Calculated properties

r²SCAN with the coupling to phonons gives Ca5Cu2 (C2/c) a γ (r2SCAN, with SOC correction if any) of 16.75 mJ/(mol K²).

r²SCAN with the coupling to phonons predicts that Ni3C (R-3c) has a γ (r2SCAN, with SOC correction if any) of 8.73 mJ/(mol K²).

r²SCAN with the coupling to phonons predicts that Y3MgO (Pm-3m) has a γ (r2SCAN, with SOC correction if any) of 6.21 mJ/(mol K²).

r²SCAN with the coupling to phonons predicts that ZrNb2C3 (P4/nmm) (spin-orbit: if heavy) has a γ (r2SCAN, with SOC correction if any) of 9.11 mJ/(mol K²).

Eliashberg theory (on r²SCAN's linear response, with PBEsol's spin-orbit correction) gives L21 MgNi2Sb a γ (r2SCAN, with SOC correction if any) of 5.96 mJ/(mol K²), a r2SCAN superconducting critical temperature from the anisotropic Eliashberg equations with any spin–orbit coupling (SOC) correction applied of 2.0 K, an electron-phonon coupling parameter λ_el-ph of 0.58, a superconducting critical temperature T_c from the isotropic Eliashberg equations of 1.4 K, a superconducting gap variation across the Fermi surface (r2SCAN, SOC-corrected where applicable) of 106 % and a clean-limit London penetration depth (r2SCAN, with any spin-orbit correction) of 44 nm.